Within r²SCAN, CaRuPdGe2 (space group I-4m2, No. 119) is found to have a V/N of 18 Å³ per atom.
Within r²SCAN, PdPtSe4 (space group Pca2_1, No. 29) (superlattice with 2/2 periodicity) is found to have a V/N of 20 Å³ per atom.
The point defect Al_{i} in clinoenstatite (magnesium metasilicate) (space group P2_1/c, No. 14) was studied in a hydrogen-like model (on r2SCAN's band mass) (remark: a hydrogen-like estimate), where its donor transition level below the conduction band minimum equals 0.13 eV.
Within r²SCAN, Sc2Rh5AlB2 (space group P4/mbm) is found to have a main component Vzz of the EFG tensor at Sc of -1.87 ×10²¹ V/m², an asymmetry parameter of the electric field gradient at Sc of 0.67, an unsigned quadrupole coupling constant (QCC) of Sc of 9.93 MHz, a position of the highest-frequency peak in the scandium NQR spectrum of 2.03 MHz, a main component Vzz of the EFG tensor at Al of 1.36 ×10²¹ V/m² and an asymmetry parameter of the electric field gradient at Al of 0.00.
Bi3InTe6 (space group R3m) was studied in strained cells' stresses (r2SCAN+rVV10), where its P-wave modulus M as provided to AMSET equals 43 GPa.
Within r²SCAN, WNi12Al3 (space group P4/mmm, No. 123) is found to have a N_5d(EF) of W in states/(eV·W atom) of 0.43, a N_3d(EF) of Ni in states/(eV·Ni atom) of 0.38 and a N_3p(EF) of Al in states/(eV·Al atom) of 0.099.
CuAu2Zn (space group P4/mmm, No. 123) was studied in r²SCAN, where its elastic constant C11 equals 194 GPa, its elastic constant C12 equals 109 GPa, its elastic constant C13 equals 142 GPa, its elastic constant C33 equals 151 GPa, its elastic constant C44 equals 59.7 GPa and its elastic constant C66 equals 14.7 GPa.
Within r²SCAN, Zn2Ga5Al5 (space group C2/m, No. 12) is found to have an interband contribution to ε2 at 3 eV of 8.6 and an interband contribution to ε2 at 5 eV of 1.8.
SnZnTe2 (space group P3m1, No. 156) was studied in r2SCAN+rVV10, where its formation energy from the elements equals -0.3 eV/atom.
shandite-type Rh3Tl2S2 was studied in r²SCAN, where its calculated band gap equals 0.0 eV.
Rb2CdF2I2 (space group I4/mmm, No. 139) was studied in BEEF-vdW, where its hole eff. mass (directional harmonic avg.) equals 2.139 m_e, its Voigt–Reuss–Hill shear modulus equals 7.99 GPa, its VRH Young's modulus equals 20.26 GPa, its c11 equals 31.04 GPa and its c12 equals 20.60 GPa.
HoAgTe2 (space group P-42_1m, No. 113) was studied in r2SCAN with spin–orbit coupling (remark: The undoped crystal's own electrons and holes change the coefficient by 10 μV/K or more up to 10¹⁸ per cm³ at 900 K, and the second set's often at heavier doping and lower temperature too. Those values hang on the gap, and on giving electrons and holes the same relaxation time. r2SCAN usually makes a gap too narrow. In the DFT code and without spin-orbit coupling, HSE06 gives these bands a gap of 1.42 eV), where its intrinsic Seebeck coefficient at 600 K equals 127 μV K⁻¹ and its intrinsic Seebeck coefficient at 900 K equals 64 μV K⁻¹.